First-principles data

formula  space group  theory  result
BeCoSi2O6  Ibam  r²SCAN+U  n-type DOS effective mass 18 mₑ; effective density of states in the conduction band at 300 K 1.9e+21 cm⁻³; splitting between the lowest CB and the next like-spin CB 0.43 eV; hole effective mass m_h* 7.5 mₑ; m*_DOS,h 14 mₑ; N_v at 300 K 1.3e+21 cm⁻³
Cs₂PaCl₆  Fm3̄m  r²SCAN+rVV10  n-type DOS effective mass 8.7 mₑ; effective density of states in the conduction band at 300 K 6.4e+20 cm⁻³; splitting between the lowest CB and the next like-spin CB 0.00 eV; separation between the spin-up and spin-down conduction band minima 0.41 eV; m*_DOS,h 24 mₑ; N_v at 300 K 3e+21 cm⁻³
Pa₂SnS₆  C2/c  r²SCAN+rVV10  n-type DOS effective mass 10 mₑ; effective density of states in the conduction band at 300 K 7.9e+20 cm⁻³; energy separation between the two lowest conduction bands 0.00 eV; hole effective mass m_h* 1.4 mₑ; m*_DOS,h 2.2 mₑ; N_v at 300 K 8.1e+19 cm⁻³
C10H10F2O4S2  P-1  r²SCAN+rVV10  n-type DOS effective mass 3.9 mₑ; effective density of states in the conduction band at 300 K 2e+20 cm⁻³; energy separation between the two lowest conduction bands 0.06 eV; hole effective mass m_h* 15 mₑ; m*_DOS,h 11 mₑ; N_v at 300 K 8.8e+20 cm⁻³